At the PET-MAD-S 1.6 (machine-learned potential) level, W3Sn [Pm-3n] shows a cell volume (8 atoms) of 133.7 Å³ and a volume per atom of 16.72 Å³.
At the r2SCAN+rVV10 level, TiTeS [C2/m] shows a conventional cell volume (Z = 4) of 294.0 Å³ and a volume per atom of 24.50 Å³.
According to r²SCAN, Sr2MgWO6 (strontium magnesium tungstate) [I4/m] has a unit cell volume (Z = 2) of 247.5 Å³.
According to r²SCAN, Nb12CrGa5C6 [P-62m] has a cell volume V of 349.0 Å³ and a number of atoms in the cell of 24.
According to r²SCAN, Au5ScS4 [P-1] has a cell volume of 211.3 Å³, a number of formula units Z of 1 and a volume per atom of 21.13 Å³.
At the HSEsol level, hexagonal tantalum disilicide shows a volume of the unit cell of 127.4 Å³, a number of atoms in the cell of 9 and a volume per atom of 14.15 Å³.
According to r²SCAN, Zr2NiAs2 [P63/mmc] has a cell volume (10 atoms) of 175.2 Å³.
At the r²SCAN level, Cs2SO4 (caesium sulphate) [Pnma] shows a cell volume V of 570.6 Å³, a number of atoms in the cell of 28 and a volume per atom of 20.38 Å³.
At the r²SCAN level, HfWN [P3m1] shows a conventional cell volume of 40.76 Å³ and a number of atoms in the cell of 3.
At the r²SCAN level, AuIrO4 [C2/m] shows a unit cell volume of 1409 Å³ and a number of formula units Z of 18.
According to HSE06+D3, PbBi2O4Cl [P4/mmm] has a conventional cell volume (Z = 1) of 132.2 Å³.
At the LDA level, CsMnSb [P4/nmm] shows a conventional cell volume (6 atoms) of 178.8 Å³.